monoclinic dicalcium hexaborate (P21/c, monoclinic) by r²SCAN → electron mass (at 15° from c) 0.55 m_e, electron mass (along b) 0.74 m_e, electron mass (at 15° from the normal to the bc plane) 0.78 m_e
orthorhombic zirconium(IV) nitride(101) surface (Pnma, orthorhombic), terminated by ZrN over N, from the bulk band edges by r²SCAN → surface ionization energy 4.75 eV
orthorhombic Ga3 Pt1 Zr4 (Pmm2, orthorhombic) by r²SCAN → shear modulus 63.5 GPa, Young's modulus 164 GPa, Poisson ratio 0.29, density 8.26 g/cm³, hydrostatic bulk modulus 133 GPa, universal anisotropy index 1.7
orthorhombic In2 La8 Sc1 (Immm, orthorhombic) by r²SCAN → bulk modulus 35 GPa
orthorhombic Ga1 O6 Tb3 (Cmc21, orthorhombic) by r²SCAN → strongest Raman line 646 cm-1, mean electronic permittivity 3.90
orthorhombic Ba2 Ni1 Sn3 (Fmmm, orthorhombic) by r²SCAN → mean Bader charge (Ba) 1.28 e, mean Bader charge (Ni) -0.56 e, mean Bader charge (Sn) -0.67 e
rhombohedral Ga1 Ir2 Sc4 (R-3m, rhombohedral) by r²SCAN → bulk modulus 120 GPa
orthorhombic Al2 Fe1(111) surface (Fddd, orthorhombic), terminated by Al over Al and Fe, from the bulk band edges by r²SCAN → surface ionization energy 4.32 eV
cubic CdS(110)/tetragonal CuGaTe2(110) heterostructure by r²SCAN+rVV10 → valence offset (film less substrate) -1.68 eV
hexagonal Mo1 P2 V1 (P63/mmc, hexagonal) by r²SCAN → energy of formation -0.82 eV per atom
tetragonal Ir3 La2 P4 Ti1 (P-4m2, tetragonal) by r²SCAN → calculated band gap with spin-orbit coupling 0.00 eV
monoclinic Ba1 Pd2 S4(201) surface (P21/m, monoclinic), terminated by S (out of 3 S) over S, 2 S (out of 3 S) and BaPd, from the bulk band edges by HSE → surface electron affinity 3.86 eV
YRhSi3 (Cmmm) by r²SCAN → mean interband ε2 from 800 to 2500 nm 26
monoclinic Pb3 S1 Se3 Zn1 (Cm, monoclinic), keeping the Pb3CdSSe3 lattice by MACE-MPA-0 (machine-learned potential) → bulk modulus 23 GPa
orthorhombic Ir1 Ni2 (Cmcm, orthorhombic) by r²SCAN → unscreened plasma energy of free electrons 5.12 eV, least unscreened plasma energy over polarisations 3.88 eV, plasmonic quality −ε1/ε2 at 633 nm 0.54, sunlight absorbed by an opaque piece 27 %, daylight through a 10 nm film 13 %, mean interband ε2 from 800 to 2500 nm 72
MgCd2F6 (P42/mnm) by r²SCAN → mean Bader charge (Mg) 1.80 e, mean Bader charge (Cd) 1.52 e, mean Bader charge (F) -0.81 e
monoclinic As2 O1 Se2 (P21, monoclinic) by r²SCAN+D3(BJ) → density 4.891 g/cm³, mean distance to the nearest neighbour 2.154 Å, lattice constant a 5.615 Å, lattice constant b 4.394 Å, lattice constant c 9.053 Å, β of the conventional cell 100.2 °
BN, H migration by the interstitial mechanism, hexagonal, charge +1 by HSE (remark: this method missed its lab check) → migration barrier (within the (0 0 1) plane) 0.86 eV
alpha-selenium dioxide by HSE06+D3(BJ) → lowest optical phonon at the zone centre (negative if imaginary) 45.30 cm⁻¹
tetragonal Ir1 La1 Mn1 Si2 (I-4m2, tetragonal) by r²SCAN → calculated band gap with spin-orbit coupling 0.00 eV
tetragonal Nb2 Rh2 Sb1 Tl1 (I-42d, tetragonal) by GGA-PBEsol → volume 19.3 Å³ per atom
monoclinic C12H8N2O4Pd (P21/c, monoclinic) by r²SCAN+rVV10 → hole mass (along a) 0.82 m_e
monoclinic Ga1 P1 Sb1 Sr2 (P21/m, monoclinic) by r²SCAN+rVV10 → reflectance (450 nm) 33 %, reflectance (550 nm) 30 %, reflectance (633 nm) 31 %, reflectance (650 nm) 32 %
trigonal Mg2 P2 Sr1 (P-3m1, trigonal), temperature: 600 K by r²SCAN → lattice thermal conductivity within one 100 nm grain (a) 2.9 W/(m K), lattice thermal conductivity within one 100 nm grain (b) 2.9 W/(m K), lattice thermal conductivity within one 100 nm grain (c) 1.9 W/(m K)
amorphous Al0.5Ta0.5O1.22N0.52 on 4H-SiC by r²SCAN with hybrid band edges (remark: a learned potential made the glass) → hole barrier 1.476 eV
monoclinic Bi1 Mn1 O5 P1(010) surface (P21/c, monoclinic), terminated by O over O by r²SCAN+U → surface energy 0.78 J/m²
tetragonal Br1 I1 K4 O1 (I4mm, tetragonal) by HSE → energy of formation -1.49 eV per atom
Fe2CoPt9 (P4/mmm) by r²SCAN → energy of formation -0.24 eV per atom
tetragonal Hf2 Ni1 Ru1 Sb2 (I-42d, tetragonal) by r²SCAN → rms displacement at 298 K (Hf, c) 0.062 Å, rms displacement at 298 K (Hf, perpendicular to c) 0.062 Å, rms displacement at 298 K (Ni, c) 0.069 Å, rms displacement at 298 K (Ni, perpendicular to c) 0.068 Å, rms displacement at 298 K (Ru, c) 0.058 Å, rms displacement at 298 K (Ru, perpendicular to c) 0.058 Å
Sr2AgCuO4 (P4/mmm) by r²SCAN (remark: metallic, and in good metals electrons carry most of the heat) → bulk over shear modulus 1.88, longitudinal sound speed 5.60 km/s, transverse sound speed 3.13 km/s, mean sound speed 3.48 km/s, Debye temperature 430 K, minimum lattice thermal conductivity 1.1 W/(m K)
tetragonal B2 N1 P1 (I-42d, tetragonal) by HSE06+BSE → refractive index at 589 nm with excitons 2.752
monoclinic Cu1 Mn5 O16 P4 (P21, monoclinic) by r²SCAN+U → calculated least direct gap 0.54 eV